Calculations on cubic YHg (space group Pm3̄m) with WC yield a conventional cell volume of 49.56 Å³, a number of formula units Z of 1 and a volume per atom of 24.78 Å³.
With DFT (r2SCAN), we obtain for trigonal RbMnIO₆ (space group P312) a unit cell volume (Z = 1) of 140.7 Å³.
Calculations on triclinic Rb₂In₂PoTe (space group P1̄) with DFT (r2SCAN) yield a unit-cell volume of 491.7 Å³ and a number of formula units Z of 2.
Calculations on TlInTe (space group Cmc21) with DFT (PBEsol) yield a volume of the unit cell of 388.9 Å³ and a number of atoms in the cell of 12.
With r2SCAN+U, we obtain for tetragonal cobalt(IV) fluoride (space group I4/m) a unit-cell volume of 503.2 Å³ and a number of atoms in the cell of 40.
With DFT (r2SCAN), we obtain for BaMg2Se2S (space group Cmc21) a unit cell volume of 721.9 Å³ and a number of formula units Z of 4.
Calculations on hexagonal ordered Sc₁.₅Al₀.₅N (space group P6₃/mmc) with DFT (r2SCAN) yield a volume of the conventional unit cell of 174.4 Å³, a number of atoms in the cell of 12 and a volume per atom of 14.53 Å³.
With r2SCAN+rVV10, we obtain for orthorhombic Rh₂CuNi₃ (space group Cmmm) a unit cell volume (12 atoms) of 142.6 Å³ and a volume per atom of 11.88 Å³.
With SevenNet-0 (machine-learned potential), we obtain for orthorhombic TaSbO₅ (space group Amm2) a conventional cell volume (Z = 2) of 198.2 Å³.
Calculations on CdSiMoO6 (space group P312) with DFT (PBE) yield a cell volume (Z = 1) of 104.5 Å³ and a volume per atom of 11.61 Å³.
With r2SCAN+U, we obtain for monoclinic KCa₆V₄O₁₇ (space group C2/m) a unit-cell volume of 845.0 Å³ and a number of formula units Z of 2.
Calculations on Zr3FeO (space group Pm-3m) with DFT (r2SCAN) (remark: not the ground state) yield a unit-cell volume of 85.79 Å³ and a number of atoms in the cell of 5.
With MACE-MPA-0 (machine-learned potential), we obtain for SnS2 (space group Fd-3m) a cell volume V (48 atoms) of 1144 Å³.
Calculations on In4GaP5 (space group R-3m) with MACE-MPA-0 (machine-learned potential) yield a unit cell volume (hexagonal axes) of 606.1 Å³ and a number of atoms in the cell of 30.
Calculations on monoclinic Rh₇Sn₃ (space group C2/m) with DFT (r2SCAN) yield a cell volume (20 atoms) of 310.2 Å³ and a volume per atom of 15.51 Å³.
Calculations on cubic RhPS (space group P2₁3) with hybrid DFT (HSE06) yield a unit cell volume (Z = 4) of 178.3 Å³.